DFT results

According to r2SCAN+U, the silver manganese fluoride AgMnF3 in Fddd, orthorhombic has a conventional cell volume (Z = 16) of 1292 Å³.
According to MACE-MPA-0 (machine-learned potential), ordered Sb2Se0.5Te2.5 in Imm2, orthorhombic has a unit cell volume (20 atoms) of 626.0 Å³ and a volume per atom of 31.30 Å³.
According to PET-OMAD-S (machine-learned potential), Mg2SeTe in R-3m has a cell volume V (hexagonal axes, 12 atoms) of 274.9 Å³.
According to r2SCAN, the rubidium copper titanium sulfide Rb2Cu2TiS4 in P4_2/mcm, tetragonal has a volume of the conventional unit cell of 418.9 Å³ and a number of atoms in the cell of 18.
At the BLYP level, wurtzite indium antimonide in P6_3mc, hexagonal shows a volume of the unit cell (Z = 2) of 156.7 Å³ and a volume per atom of 39.18 Å³.
At the SevenNet-l3i5 (machine-learned potential) level, copper in Fm-3m, cubic shows a unit cell volume (4 atoms) of 47.16 Å³.
According to r2SCAN, the tin silicide Sn5Si in P-3m1, trigonal has a volume of the conventional unit cell of 391.2 Å³ and a number of atoms in the cell of 12.
At the r2SCANh level, Sc2Se2S in C2/m, monoclinic shows a unit-cell volume (Z = 4) of 462.2 Å³.
At the LAK level, B1 yttrium nitride shows a unit cell volume (Z = 4) of 120.4 Å³.
At the rev-vdW-DF2 level, ScNi2Al intermetallic in P6_3/mmc, hexagonal shows a unit cell volume (Z = 2) of 115.3 Å³.
At the r2SCAN level, FeRh4Zn3 intermetallic in Pmmm, orthorhombic shows a cell volume (8 atoms) of 106.6 Å³.
According to PBEsol, the yttrium silver telluride YAgTe2 in P-3m1, trigonal has a unit cell volume (4 atoms) of 109.1 Å³.